Computed values

monoclinic AlIn2N2Sb [Cm]
functional: MACE-MPA-0 (machine-learned potential)
remark: doubtful: it relaxed to a cell whose proportions differ from the given one's by over 8%
volume of the unit cell: 227.0 Å³
number of formula units Z: 2

rhombohedral Mg2BiI [R-3m]
functional: r2SCAN
volume of the unit cell (hexagonal axes): 767.8 Å³
number of formula units Z: 6

SrIrNiZn [R3m]
functional: r2SCAN
volume of the unit cell (hexagonal axes): 242.9 Å³
number of atoms in the cell: 12

trigonal BaZrTeO6 [P312]
functional: r2SCAN
volume of the unit cell (Z = 1): 145.6 Å³

rhombohedral SrAg2PbCl6 [R-3]
functional: r2SCAN+rVV10
volume of the unit cell (hexagonal axes, 30 atoms): 851.7 Å³

trigonal Sr3SiSe [P3m1]
functional: r2SCAN
volume of the unit cell (5 atoms): 173.0 Å³

tetragonal MnPd6Sb [P4/mmm]
functional: r2SCAN
volume of the unit cell: 124.5 Å³
number of formula units Z: 1

monoclinic calcium peroxide [C2/c]
functional: r2SCAN
volume of the unit cell (Z = 4): 149.0 Å³